First-principles data

We ran r2SCAN meta-GGA on In3PSb2 in P3m1 and found that its conventional cell volume (Z = 1) is 191.7 Å³ and its volume per atom is 31.95 Å³.
We ran r2SCAN+U on V5O6 in C2/m and found that its conventional cell volume is 226.2 Å³ and its number of atoms in the cell is 22.
We ran DFT (PBEsol) on Al2ScN3 in I-4m2 and found that its conventional cell volume is 140.0 Å³, its number of atoms in the cell is 12 and its volume per atom is 11.66 Å³.
We ran DFT (PBEsol) on rutile HfO2 and found that its conventional cell volume is 74.88 Å³, its number of formula units Z is 2 and its volume per atom is 12.48 Å³.
We ran PET-MAD-S 1.6 (machine-learned potential) on GaIn5Sb6 in C222 and found that its conventional cell volume is 814.0 Å³, its number of formula units Z is 2 and its volume per atom is 33.91 Å³.
We ran rVV10 on Bi2SSe2 in R3m and found that its conventional cell volume (hexagonal axes, Z = 3) is 433.1 Å³ and its volume per atom is 28.88 Å³.
When RuIr2ZnGa2Ge2 in Pnn2 is calculated with r2SCAN meta-GGA, the conventional cell volume is 478.1 Å³ and the number of atoms in the cell is 32.
When ZnS in P3m1 is calculated with r2SCAN meta-GGA, the conventional cell volume (Z = 8) is 313.3 Å³.
We ran r2SCAN meta-GGA on Al2BaSi2 in P-3m1 and found that its conventional cell volume is 121.3 Å³ and its number of formula units Z is 1.
We ran r2SCAN meta-GGA on RhOF in P21/c and found that its conventional cell volume (Z = 4) is 133.3 Å³ and its volume per atom is 11.11 Å³.
When Ta4CaBaNa2O12 in Immm is calculated with DFT (PBEsol), the conventional cell volume is 494.4 Å³ and the number of formula units Z is 2.
When CdErCsTe3 in Cmcm is calculated with r2SCAN meta-GGA, the conventional cell volume is 909.4 Å³ and the number of formula units Z is 4.
We ran DFT (PBE) on LiNbO3-type SnMnO3 (remark: not the ground state) and found that its conventional cell volume (hexagonal axes, Z = 6) is 372.9 Å³.
We ran r2SCAN meta-GGA on AlIn5N6 in P2/m and found that its conventional cell volume is 143.6 Å³, its number of formula units Z is 1 and its volume per atom is 11.97 Å³.
We ran PET-MAD-S 1.6 (machine-learned potential) on Ga4Zr3HfSb4 in I4mm and found that its conventional cell volume is 516.4 Å³, its number of atoms in the cell is 24 and its volume per atom is 21.52 Å³.
We ran r2SCAN+rVV10 on KAuPo in I41md and found that its conventional cell volume (12 atoms) is 394.8 Å³.
When pyrite-type PdS2 in Pa-3 is calculated with r2SCAN meta-GGA, the conventional cell volume is 208.2 Å³ and the number of atoms in the cell is 12.
When TaO in R-3m is calculated with r2SCAN meta-GGA, the conventional cell volume (hexagonal axes, Z = 3) is 65.91 Å³ and the volume per atom is 10.99 Å³.
When In6NiRh5 in P2/m is calculated with PET-OMat-S (machine-learned potential), the conventional cell volume (12 atoms) is 201.6 Å³ and the volume per atom is 16.80 Å³.
We ran r2SCAN meta-GGA on MnIrV in P63/mmc and found that its conventional cell volume is 75.07 Å³ and its number of formula units Z is 2.
When BaCaO2 in Pnma is calculated with r2SCAN meta-GGA, the conventional cell volume (16 atoms) is 281.8 Å³.
We ran optB86b-vdW on Zr3HfSi2Ge2 in Pm and found that its conventional cell volume is 144.6 Å³, its number of atoms in the cell is 8 and its volume per atom is 18.08 Å³.
We ran r2SCAN meta-GGA on AgCuLaGe2 in I-4m2 and found that its conventional cell volume (10 atoms) is 195.8 Å³.
When Ta2Mn13Co8B6 in Fm-3m is calculated with r2SCAN meta-GGA, the conventional cell volume (Z = 4) is 1259 Å³ and the volume per atom is 10.85 Å³.